Compound, Symmetry, Functional, Result
trigonal Ti6Bi2N, "P-3m1, No. 164", PET-OMAD-S (machine-learned potential), conventional cell volume (9 atoms) 146.3 Å³
layered double perovskite BaLaCo2O6, -, r²SCAN+U, conventional cell volume 119.7 Å³; number of formula units Z 1; volume per atom 11.97 Å³
rhombohedral TlScS2, "R-3m, No. 166", HSE06 hybrid DFT, "conventional cell volume (hexagonal axes, Z = 3) 280.1 Å³"
monoclinic Ti2VO5, "Cc, No. 9", r²SCAN+U, conventional cell volume 342.4 Å³; number of atoms in the cell 32
ZnAlSbTe, Pmc21, r²SCAN+rVV10, conventional cell volume 458.6 Å³; number of formula units Z 4
orthorhombic CmBr3, "Cmcm, No. 63", r²SCAN+rVV10, conventional cell volume (16 atoms) 467.5 Å³
rhombohedral ordered Ga0.6Al0.4P0.8As0.2, "R3m, No. 160", MS1, conventional cell volume (hexagonal axes) 629.7 Å³; number of atoms in the cell 30
tetragonal MgMnGe, "P4/nmm, No. 129", DFT (PBE), conventional cell volume 98.19 Å³; number of formula units Z 2
Sr2LaAu2, P4/mbm, r2SCAN meta-GGA, conventional cell volume (10 atoms) 312.7 Å³; volume per atom 31.27 Å³
orthorhombic VRhB3, "Cmcm, No. 63", r2SCAN meta-GGA, conventional cell volume 172.0 Å³; number of formula units Z 4
monoclinic Cu2CdSiSSe3, "Cm, No. 8", PET-OMat-S (machine-learned potential), conventional cell volume (16 atoms) 353.5 Å³
rhombohedral Ga7NAs6, "R3m, No. 160", DFT (PBEsol), conventional cell volume (hexagonal axes) 882.5 Å³; number of formula units Z 3
trigonal SrZn2N2, "P-3m1, No. 164", HSE06 hybrid DFT, conventional cell volume (Z = 1) 67.20 Å³; volume per atom 13.44 Å³
monoclinic YScO2(O2), "Cm, No. 8", r2SCAN meta-GGA, conventional cell volume 140.6 Å³; number of formula units Z 2
hexagonal Os4B5, "P6_3/mmc, No. 194", r2SCAN meta-GGA, conventional cell volume 178.4 Å³; number of formula units Z 2
hexagonal TiTaNb4N6, "P-6m2, No. 187", GAM, conventional cell volume (12 atoms) 126.7 Å³; volume per atom 10.56 Å³